First-principles data

| Formula | Symmetry | Theory | Remark | Total spin moment per formula unit [μB] |
|---|---|---|---|---|
| MnY₃K₄Te₈ | R-3m, no. 166 | r2SCAN+rVV10 | - | 4.01 |
| NaOH (sodium hydroxide) | P2₁3, no. 198 | PBE | - | 0.00 |
| Zr₂VCo₂IrGeBi₂ | Imm2, no. 44 | r²SCAN | - | 0.00 |
| Ni₁₂Hf₂P₇ | P-6, no. 174 | r²SCAN | - | 0.00 |
| CaF2 | Pnma | r²SCAN | - | 0.00 |
| epsilon-FeSi | P213 | r2SCAN-L | - | 0.00 |
| NaSm3Ti2Sb2O14 | P2/c | r²SCAN | 4f moments left out | 0.00 |
| MoK₂Br₆ | R-3, no. 148 | r2SCAN+rVV10 | another spin order may be lower | 2.00 |
| CuTi₄N₂ | Cmcm, no. 63 | r2SCAN+rVV10 | - | 0.00 |
| MoK₂Cl₄Br₂ | I4/mmm, no. 139 | HSE06 | another spin order may be lower | 2.00 |
| Ta₅B₆ | Cmmm, no. 65 | r2SCAN+rVV10 | - | 0.00 |
| Ti7C6Te | P63/mmc | PBEsol | - | 0.00 |